We ran PBEsol+DMFT on Hf2Ti2Al3 intermetallic [P6/mmm, hexagonal] (-1.5% uniaxial strain along [1-100]) and found that its electronic specific-heat coefficient γ is 9.765 mJ/(mol K²).

When CaRhSn intermetallic [P4/nmm, tetragonal] is calculated with PBEsol+DMFT, the electronic specific-heat coefficient γ is 5.259 mJ/(mol K²).

When cobalt palladium sulfide (CoPdS2) [P-6m2, hexagonal] is calculated with PBEsol+DMFT, the electronic specific-heat coefficient γ is 8.336 mJ/(mol K²).

We ran PBEsol+DMFT on RuNi5Cu2 [P-6m2] (at 2.5 GPa) and found that its electronic specific-heat coefficient γ is 124.32 mJ/(mol K²).

When RhCoNi2Pt2 [Cm] is calculated with PBEsol+DMFT, the electronic specific-heat coefficient γ is 85.86 mJ/(mol K²).

We ran PBEsol+DMFT on HfTiCN [R3m, rhombohedral] and found that its electronic specific-heat coefficient γ is 3.152 mJ/(mol K²).

When a (010) film of Pt5In (about 8 Å thick ({110} on the underlying cubic axes), with Rh for the outermost Pt) is calculated with PBEsol+DMFT, the electronic specific-heat coefficient γ is 28.500 mJ/(mol K²).

When Sc2Mn4SiGeC2 [Amm2, orthorhombic] (+6.75% shear strain between [100] and [001]) is calculated with PBEsol+DMFT, the electronic specific-heat coefficient γ is 85.41 mJ/(mol K²).